DFT results

Formula & Space group & Functional & Theoretical band-gap energy (incl. SOC) [eV] \\
\hline
Ge3 Ir4 La2 Mn1 & P-4m2 & DFT (r2SCAN) & 0.00 \\